| Crystal | Symmetry | System | Method | Remark | Result |
|---|---|---|---|---|---|
| tetragonal SrRuO4 | I41/amd | - | r2SCAN | - | vibrational free energy (50 K) 59 meV/atom; vibrational free energy (100 K) 56 meV/atom; vibrational free energy (200 K) 41 meV/atom; vibrational free energy (298 K) 18 meV/atom; vibrational free energy (600 K) -90 meV/atom; vibrational free energy (1000 K) -289 meV/atom |
| tetragonal CaLa2YRh | P4/mmm | - | r2SCAN | - | shear modulus 15.8 GPa; Young's modulus 42.1 GPa; Poisson ratio 0.34; density 4.72 g/cm³; hydrostatic bulk modulus 42.8 GPa; universal anisotropy index 0.14 |
| rhombohedral Rb3Sc2Cl9 (11-20) | R-3c | outermost layer Rb2Cl2, subsurface RbCl | r²SCAN+rVV10 | - | surface energy 0.20 J/m² |
| monoclinic CsAgZnI4 | P21/m | - | r²SCAN+rVV10 | - | field gradient Vzz (Cs) -1.93 ×10²¹ V/m²; field gradient's asymmetry (Cs) 0.13; quadrupole coupling size (Cs) 0.160 MHz; highest NQR line (Cs) 0.034 MHz; field gradient Vzz (Ag) -6.71 ×10²¹ V/m²; field gradient's asymmetry (Ag) 0.97 |
| 1L-SnSe2/1L-ZrSe3 | - | - | r²SCAN+rVV10 with HSE06 band edges | this method failed a lab check: barrier for holes | hole barrier from the lower sheet into the upper 0.672 eV |
| orthorhombic C6H8MnN10O2 | Aea2 | - | r²SCAN+rVV10 | - | elastic constant (C11) 51.0 GPa; elastic constant (C12) 13.6 GPa; elastic constant (C13) 36.6 GPa; elastic constant (C22) 77.9 GPa; elastic constant (C23) 10.6 GPa; elastic constant (C33) 40.1 GPa |
| triclinic Sr4Sn4O11 | P1 | - | r2SCAN | signs depend on the cell's orientation | piezoelectric stress coefficient (e11) -1.20 C/m²; piezoelectric stress coefficient (e12) -0.43 C/m²; piezoelectric stress coefficient (e13) -0.91 C/m²; piezoelectric stress coefficient (e14) -0.31 C/m²; piezoelectric stress coefficient (e15) 0.25 C/m²; piezoelectric stress coefficient (e16) 0.70 C/m² |
| tetragonal zircon BiVO4 | I41/amd | - | SCAN | - | isotropic shear modulus 36.4 GPa; isotropic Young's modulus 99.4 GPa; isotropic Poisson's ratio 0.367; elastic constant C11 203 GPa; elastic constant C12 49.5 GPa; elastic constant C13 91.8 GPa |
| monoclinic V2O2F3 | Cc | - | r²SCAN+U | - | mean Bader basin volume (V) 7.4 Å³; mean Bader basin volume (O) 12.9 Å³; mean Bader basin volume (F) 13.5 Å³ |
| orthorhombic ScPdZn2 | Cmcm | - | r2SCAN | - | width of hyperbolic range 0.00 eV; mean interband ε2 from 800 to 2500 nm 39 |
| C8H6Cl2O4 | Pnma | O vacancy, site 8d at 0.1 0.1 0.12, in equilibrium with the phases into which the crystal would decompose | r²SCAN+rVV10 with HSE06 band edges | Its formation energy is below zero at every Fermi level, so either the crystal takes up this defect in bulk, or a competing phase that would limit it isn't listed | formation energy with Fermi level at valence band top (charge 0) -0.79 eV |
| Cd/a-Al2O3 interface | - | - | r²SCAN with HSE06 band edges | a learned potential made the glass; doubtful | hole barrier 4.58 eV |
| monoclinic MgAl2ZrN4 | Pc | - | HSE06 | - | computed least direct gap 4.92 eV; computed band gap with spin-orbit coupling 4.59 eV |
| amorphous Ge30S35Se35 | - | - | r²SCAN+rVV10 | a learned potential made the glass | density 3.413 g/cm³; Young's modulus 15.145 GPa; mean coordination 2.603; mean bond length 2.300 Å; formation energy -0.224 eV/atom |
| Cu2GaAlS4 | I-4 | - | PBEsol | - | highest zone-centre vibration of the computed cell 431.3 cm⁻¹ |
| hexagonal MgNH | P6/m | point defect Sc_{Mg}, site 6j at 0.07 0.43 0 | r²SCAN with HSE06 band edges | further charges may be stable | transition level above valence band (+1/0) 3.39 eV; transition level below conduction band (+1/0) 0.12 eV |